DFT results

* Er$_2$CdS$_4$ spinel: r²SCAN mean on-site interatomic force constant (IFC) for Er 145 N/m, mean on-site interatomic force constant (IFC) for Cd 80 N/m, mean on-site interatomic force constant (IFC) for S 114 N/m
* Ag2PdCl4 in Cmce, holes: HSE06+SOC S (600 K, doping 1e+18 cm⁻³) 686 μV K⁻¹, S (600 K, doping 1e+19 cm⁻³) 489 μV K⁻¹, S (600 K, doping 1e+20 cm⁻³) 298 μV K⁻¹, S (600 K, doping 1e+21 cm⁻³) 134 μV K⁻¹
* Nb3VSn2C2 in P3m1: r²SCAN mean Bader effective charge Q$_B$ of Nb 1.28 e, mean Bader effective charge Q$_B$ of V 1.22 e, mean Bader effective charge Q$_B$ of Sn -0.65 e, mean Bader effective charge Q$_B$ of C -1.87 e
* ζ′-Au$_5$Sn: HSE06 heat of formation -0.04 eV atom⁻¹ [observed: formation enthalpy = -34.8 kJ/mol (ζ′, hcp)]
* Tl$_2$AlF$_5$ in #63: r2SCAN shifted to the HSE06 gap long-wavelength refractive index 1.67, ε$_∞$ 2.79, refractive index at 589 nm 1.70, optical birefringence (λ → ∞) 0.043, 589 nm birefringence 0.050, V$_d$ 32
* RuRh3 in I4/mmm: HSE06 lowest ω$_{opt}$(Γ) (< 0 if imaginary) 169.7 cm⁻¹
* Zr$_2$BS in #166: r²SCAN absorptive part of the interband relative permittivity at 3 eV 13, absorptive part of the interband relative permittivity at 5 eV 8.8
* Fm$\bar{3}$m Co(111) deposited on P6$_3$/mmc BN(0001), coincidence cell 2: r2SCAN+rVV10 (remark: this method failed a lab check: work of separation) work of separation 0.434 J/m^2
* BaSr$_2$GaO$_4$F in #140, hole transport: r2SCAN+SOC S (900 K, doping 1e+18 cm⁻³) 824 μV K⁻¹, S (900 K, doping 1e+19 cm⁻³) 625 μV K⁻¹, S (900 K, doping 1e+20 cm⁻³) 427 μV K⁻¹, S (900 K, doping 1e+21 cm⁻³) 230 μV K⁻¹
* SmFeB$_4$ in #55: r²SCAN unscreened intraband plasma energy 2.24 eV, lowest of the three principal unscreened plasma energies 1.95 eV, lowest plasmon excitation energy 18.61 eV, α$_s$ (opaque sample) 52 %, fraction of daylight transmitted by a 10-nm-thick film 31 %, width of the photon-energy range with hyperbolic dispersion 0.00 eV
* Mn$_2$Sn in #194: r²SCAN N(E$_F$) including spin-orbit coupling 0.51 per eV per atom
* emplectite (BiCuS$_2$): HSE06 calculated band gap 1.30 eV [observed: band gap = 1.65 eV (approximate value)]
* Al3SmPb2O8 in Pn-3m, #224, Pb on the Sm site: HSE06 (remark: further charges may be stable; The perfect crystal gains by a distortion that a defect or a carrier set off in another calculation, so it is probably unstable at 0 K, and these numbers are for the undistorted form; 4f levels left out) transition level (1+/1-) above E$_v$ 1.40 eV, transition level (1+/1-) below E$_c$ 2.68 eV
* MgIn$_6$Bi in #12: r²SCAN stiffness coefficient c$_{44}$ 5.7 GPa, stiffness coefficient c$_{55}$ 8.7 GPa, stiffness coefficient c$_{66}$ 18.1 GPa, stiffness coefficient c$_{15}$ 1.7 GPa, stiffness coefficient c$_{25}$ 1.2 GPa, stiffness coefficient c$_{35}$ 2.7 GPa
* Zn$_2$(SO$_3$)(SO$_4$) in #2, absolute temperature 300 K: r²SCAN lattice thermal conductivity along the a axis within a single 100 nm grain 1.1 W/m·K, single-grain lattice thermal conductivity κ$_l$ (b axis, 100 nm grain) 1.4 W/m·K, single-grain lattice thermal conductivity κ$_l$ (c axis, 100 nm grain) 1.7 W/m·K
* CsBa2O6At in R-3: HSE06 θ$_D$ from elastic constants 216.0 K
* 4H-SiC in P63mc, Sc on Si's site next to vanadium (V, which isn't a vacancy) on Si's site: HSE06 net magnetic moment of the defect with charge +1 1 μB, net magnetic moment of the defect with charge 0 0 μB, net magnetic moment of the defect with charge -1 1 μB, net magnetic moment of the defect with charge -2 2 μB
* Hf4CoNi in I422: r²SCAN N_5d(E$_F$) of Hf in states/(eV·Hf atom) 0.61, N_3d(E$_F$) of Co in states/(eV·Co atom) 0.56, N_3d(E$_F$) of Ni in states/(eV·Ni atom) 0.34
* KCN in #160: r²SCAN principal component of the electric field gradient at the nitrogen site -9.16 ×10²¹ V/m², EFG asymmetry (N) 0.00, unsigned quadrupole coupling constant (QCC) of N 4.53 MHz, maximum nitrogen nuclear quadrupole resonance (NQR) frequency 3.40 MHz
* LaRu$_2$Al$_{10}$ in #63: r²SCAN stiffness coefficient c$_{44}$ 76.2 GPa, stiffness coefficient c$_{55}$ 80.6 GPa, stiffness coefficient c$_{66}$ 62.6 GPa
* LiNpClF$_4$ in #12: r²SCAN energy above the convex hull 17 meV/atom, cohesion energy 4.98 eV atom⁻¹, volumetric mass density 4.94 g/cm³, formation energy per atom including spin-orbit coupling -3.440 eV atom⁻¹
* tetragonal DyPt₂Si₂ in I4/mmm, tetragonal: r²SCAN heat of formation -1.10 eV atom⁻¹
* SrMgYTaO$_6$ in #216, in the unit cell of BaMgYTaO$_6$: rMS-RPBEl harmonic average of the effective mass of holes over crystal directions 1.173 m_0
* Ca$_3$Pd$_6$In$_2$ in #229: r²SCAN d$_{NN}$(Pd–In) 2.70 angstrom, d$_{NN}$(Ca–Pd) 2.96 angstrom
* RbKCd$_2$Cl$_6$ in #63: r2SCAN+rVV10 principal component of the electric field gradient at the rubidium site 2.25 ×10²¹ V/m², EFG asymmetry (Rb) 0.11, unsigned quadrupole coupling constant (QCC) of Rb 7.28 MHz, maximum rubidium nuclear quadrupole resonance (NQR) frequency 3.65 MHz, principal component of the electric field gradient at the potassium site 1.38 ×10²¹ V/m², EFG asymmetry (K) 0.24
* Sr2Ni3PdAs4 in P-4m2: HSE06 calculated band gap 0.00 eV
* Sc$_8$Te in #189: r²SCAN width of the photon-energy range with hyperbolic dispersion 0.03 eV, average interband ε₂ between 800 and 2500 nm 21
* I-42m Ag2ZnSnS4(001) on Fm-3m ThO2(110): r2SCAN+rVV10 work of separation 0.929 J/m^2, minimum atom–atom distance between film and substrate 2.31 angstrom, interface dipole Δ 1.63 eV
* In0.0625Al0.9375N/Al0.3125Ga0.6875N on AlN(0001): HSE06+SOC (remark: this method failed a lab check: barrier for holes) VBM of In$_{0.0625}$Al$_{0.9375}$N relative to Al$_{0.3125}$Ga$_{0.6875}$N -0.425 eV
* Sr8Cu3In4N5 in Immm, holes: r2SCAN+SOC (remark: The undoped crystal's own electrons and holes change the coefficient by 10 μV/K or more up to 10²⁰ per cm³ at 300 K, up to 10²⁰ at 600 K and up to 10²¹ at 900 K, and the second set's often at heavier doping and lower temperature too. Those values, of which some even have their sign reversed, hang on the overlap, and on giving electrons and holes the same relaxation time. r2SCAN can close a real gap) S (300 K, doping 1e+18 cm⁻³) -8 μV K⁻¹, S (300 K, doping 1e+19 cm⁻³) -8 μV K⁻¹, S (300 K, doping 1e+20 cm⁻³) -5 μV K⁻¹, S (300 K, doping 1e+21 cm⁻³) 25 μV K⁻¹
* Zr$_2$TiMoN$_4$ in #10, (100) plane strained biaxially by -1.5%: GGA-PBEsol mean atomic volume 10.5 Å3/atom
* Zn$_6$InGa$_2$ in #123: r²SCAN (remark: metallic, and in good metals electrons carry most of the heat) B/G 4.53, longitudinal speed of sound 3.54 km s⁻¹, shear wave velocity 1.46 km s⁻¹, mean sound speed 1.66 km s⁻¹, Debye temperature θ$_D$ 192 K, minimum lattice thermal conductivity κ$_{min}$ 0.55 W/m·K